crystal, functional, remark, result
AuSn with 5 of 10 Au atoms replaced by Cu and 5 of 10 Sn atoms by Pb, DFT (r2SCAN), -, (V_compound − V_elements)/V_elements -0.443 %; formation enthalpy -0.0629 eV/atom; reaction energy for formation from competing phases 0.033 eV/atom
AgAl IMC, DFT (r2SCAN), -, (V_compound − V_elements)/V_elements -0.38 %; formation enthalpy -4.62 kJ/mol; reaction energy for formation from competing phases -4.62 kJ/mol; elastic modulus (E) 103.300 GPa; inverse volume compressibility 101.5 GPa; G 38.8 GPa
Pd3In7 with gold occupying 1 out of 6 palladium sites, DFT (r2SCAN), -, (V_compound − V_elements)/V_elements -5.73 %; formation enthalpy -0.425 eV/atom; reaction energy for formation from competing phases 0.0087 eV/atom
Ni3In7 IMC, DFT (r2SCAN), -, (V_compound − V_elements)/V_elements -10.2 %; formation enthalpy -176 kJ/mol; reaction energy for formation from competing phases -15 kJ/mol
PtAl with cobalt occupying 1 out of 12 platinum sites, DFT (r2SCAN), -, (V_compound − V_elements)/V_elements -6.59 %; formation enthalpy -1.05 eV/atom; reaction energy for formation from competing phases 0.018 eV/atom
Au5Sn with 4 of 20 Au atoms replaced by Fe and 2 of 4 Sn atoms by In, DFT (r2SCAN), it fails the test of stability, (V_compound − V_elements)/V_elements -3.30 %; formation enthalpy 0.0104 eV/atom; reaction energy for formation from competing phases 0.0902 eV/atom
Cu10Sn3 with Pt on 2 of 20 Cu sites, DFT (r2SCAN), -, (V_compound − V_elements)/V_elements -8.26 %; formation enthalpy -0.0730 eV/atom; reaction energy for formation from competing phases 0.056 eV/atom
CuGa2 with 3 of 7 Cu atoms replaced by Ag and 7 of 14 Ga atoms by Zn, DFT (r2SCAN), it fails the test of stability, (V_compound − V_elements)/V_elements -3.21 %; formation enthalpy 0.00235 eV/atom; reaction energy for formation from competing phases 0.067 eV/atom